First-principles data

Q: What does r2SCAN+U give for Ca2ScCrO6 (P21/c)?
A: The net magnetization is 0.10 μB/atom.

Task: estimate the DFT (r2SCAN) result for KCo2Se2 (I4/mmm) (remark: doubtful: it relaxed to a cell whose proportions differ from the given one's by over 8%).
Answer: net magnetization 0.99 μB/atom

Q: What does DFT (r2SCAN) give for GaMo3N5 (P31m) (remark: the magnetic order is undecided)?
A: The net magnetization is 0.01 μB/atom.

Task: estimate the hybrid DFT (HSE06) result for G-type lanthanum disilicate.
Answer: net magnetization 0.00 μB/atom

Task: estimate the DFT (r2SCAN) result for Y4SnGeN (Cmcm).
Answer: net magnetization 0.07 μB/atom

Q: What does DFT (r2SCAN) give for NbMnSi (P-62m)?
A: The net magnetization is 0.00 μB/atom.

Task: estimate the r2SCAN+rVV10 result for Zr4Ni4Sn3Sb (P-43m).
Answer: net magnetization 0.00 μB/atom

Q: What does GAM give for V4Pd4AgAu3 (C2)?
A: The net magnetization is 0.00 μB/atom.